First-principles data

PBEsol gives Si substituting for Ge (site 1 of 3) in PdPtGe [P1] (1 in 9) an energy of substitution of -0.68 eV.
PBEsol gives ordered Sc₀.₅In₀.₅N [#129] (SL with (m, n) = (2, 2)) a θ_D from the mean sound velocity of 624.0 K.